[AMSET without the carriers' screening of phonons (r2SCAN's bands fitted to HSE06's, with spin-orbit coupling)] BaCu2SiTe4 [P3121, #152], temperature: 600, bands: hse06, carriers: electrons, doping: 19: S (AMSET, ne = 10¹⁹ cm⁻³, T = 600 K) = -370 μV K⁻¹, maximum n-type power factor at 600 K (AMSET) = 9.6 μW/(cm K²), peak n-type thermoelectric power factor S²σ at 600 K along the most favorable axis, from AMSET = 11.3 μW/(cm K²), n-type power factor anisotropy at 600 K (AMSET, best-axis peak over worst-axis value at the same doping) = 1.8, peak n-type ZT at 600 K with an assumed lattice thermal conductivity = 0.46